First-principles data

crystal; method; calculated least direct gap [eV]; calculated band gap with spin-orbit coupling [eV]
cubic Mn-I boracite (Mn3B7O13I); HSE06; 5.52; 5.43